{"compound": "Zr3RhPt2ZnAl2", "space_group": "Amm2", "method": "DFT (r2SCAN)", "volume of the conventional unit cell [Å³]": 314.1, "number of atoms in the cell": 18}
{"compound": "tin tantalum oxide (SnTa2O6)", "space_group": "C2/c", "method": "DFT (r2SCAN)", "volume of the unit cell [Å³]": 466.9, "number of atoms in the cell": 36}
{"compound": "strontium tin selenide (SrSnSe2)", "space_group": "P4/mmm", "method": "r2SCAN+rVV10", "volume of the unit cell (Z = 1) [Å³]": 114.8}
{"compound": "strontium", "space_group": "Fm-3m", "method": "DFT-PBEsol", "cell volume (4 atoms) [Å³]": 207.3}
{"compound": "Zr2Au3In3 intermetallic", "space_group": "P-4m2", "method": "PET-MAD-S 1.6 (machine-learned potential)", "volume of the conventional unit cell (8 atoms) [Å³]": 160.0}
{"compound": "hafnium titanium oxide (HfTi3O8)", "space_group": "C2/m", "method": "DFT (r2SCAN)", "cell volume [Å³]": 262.2, "number of formula units Z": 2, "volume per atom [Å³]": 10.92}
{"compound": "titanium tin oxide (Ti3SnO8)", "space_group": "P2/m", "method": "DFT (r2SCAN)", "unit cell volume [Å³]": 129.8, "number of atoms in the cell": 12}
{"compound": "Ti3Zn2Ga intermetallic", "space_group": "P4/mmm", "method": "r2SCAN+SOC", "volume of the unit cell [Å³]": 91.51, "number of atoms in the cell": 6, "volume per atom [Å³]": 15.25}
{"compound": "anatase hafnium dioxide", "space_group": "I41/amd", "method": "SevenNet-0 (machine-learned potential)", "volume of the unit cell [Å³]": 170.8, "number of formula units Z": 4}
{"compound": "FeOCl-type titanium nitride bromide", "method": "PBE+D2", "unit-cell volume [Å³]": 110.2, "number of formula units Z": 2}
{"compound": "lead cadmium selenide (Pb2CdSe3)", "space_group": "P-3m1", "method": "PET-MAD-S 1.6 (machine-learned potential)", "unit-cell volume (Z = 1) [Å³]": 163.2}
{"compound": "C10H10Cl4N2Pt", "space_group": "C2/m", "method": "r2SCAN+D3(BJ)", "unit-cell volume (Z = 2) [Å³]": 617.1}
{"compound": "indium gallium aluminum arsenide (InGa3Al2As6)", "space_group": "Cm", "method": "SevenNet-0 (machine-learned potential)", "volume of the unit cell (Z = 2) [Å³]": 591.2}
{"compound": "ordered Ti2Sn0.5Ge0.5AsTe2", "space_group": "I-42m", "method": "r2SCAN+D3(BJ)", "conventional cell volume (24 atoms) [Å³]": 482.1}
{"compound": "ordered LaAl0.25In0.75O", "space_group": "I4mm", "method": "DFT (r2SCAN)", "volume of the unit cell [Å³]": 564.8, "number of atoms in the cell": 24, "volume per atom [Å³]": 23.53}
{"compound": "TaZn2Al intermetallic", "space_group": "P4/mmm", "method": "PET-OMAD-S (machine-learned potential)", "unit cell volume (4 atoms) [Å³]": 58.77}